Calculated properties

We ran HSE06 on TlHg2PdF8 in P-1, No. 2 and found that its calculated band-gap energy is 2.28 eV.
We ran r2SCAN+rVV10 on Ge5As2Te8 in P-3m1, No. 164 and found that its enthalpy of formation is -0.01 eV atom⁻¹.
When Tb6NiBr10 in P-1, No. 2 is calculated with r2SCAN+rVV10 (remark: 4f levels left out), the calculated band-gap energy is 0.50 eV.
We ran r2SCAN+rVV10 on zinc phosphorus trisulfide (Zn2P2S6) in R-3, No. 148 and found that its V/N is 19.7 Å^3/atom.
We ran BEEF-vdW on Ca2CoFe2N3 in C2/c, No. 15 (compare: mixture) and found that its BEEF-vdW formation energy is -0.496 eV atom⁻¹, its BEEF-vdW ensemble spread in E_form is 0.201 eV atom⁻¹, its spread in the energy relative to the mixture of competing phases is 30 meV per atom and its ensemble probability of stability against decomposition into its competing phases is 60 %.
When MgTiTeO6 in P321 is calculated with r2SCAN, the enthalpy of formation is -2.31 eV atom⁻¹.
We ran r2SCAN on NaCeS2 in R-3m (on the lattice of NaCeSe2) and found that its largest single-site spin moment (m_max) is 0.988 Bohr magnetons.
We ran r2SCAN on Ti4MoAu3 in P4/mmm, No. 123 and found that its magnetization M is 0.34 Bohr magnetons per atom.
When Ti7Sn3O20 in Cmmm, No. 65 is calculated with r2SCAN, the average QTAIM charge of Ti is 2.39 e, the average QTAIM charge of Sn is 2.62 e and the average QTAIM charge of O is -1.23 e.
We ran PBEsol on In3AlP4 in R3m, No. 160 and found that its enthalpy of formation is -0.28 eV atom⁻¹.
We ran r2SCAN+rVV10 on PrIn2Cl5 in Pnma and found that its mh* (∥ b) is 0.35 m0, its hole effective mass along the a axis is 0.89 m0 and its mh* (∥ c) is 0.94 m0.
We ran r2SCAN on K2Na7Sb3(101) surface in I4/mmm, No. 139 and found that its surface formation energy is 0.38 J m-2.
When TiPo in P63/mmc is calculated with r2SCAN (remark: without LO-TO splitting), the ω_max(Γ) is 227 cm-1.
We ran r2SCAN on Mg4ScS5 in I4/mmm and found that its orbital-resolved DOS at EF for Sc 3d (eV⁻¹ per Sc atom) is 1.28 and its orbital-resolved DOS at EF for S 3p (eV⁻¹ per S atom) is 0.018.
We ran HSE06 with spin–orbit coupling on holes in Bi2TeS2 in R3m and found that its Seebeck coefficient α for a doping density of 1e+19/cm³ at 600 K is 370 μV/K, its Seebeck coefficient α for a doping density of 1e+20/cm³ at 600 K is 227 μV/K and its Seebeck coefficient α for a doping density of 1e+21/cm³ at 600 K is 98 μV/K.
We ran SCAN+rVV10 on VHfTaO6 in P42nm, No. 102 and found that its calculated band-gap energy is 0.92 eV.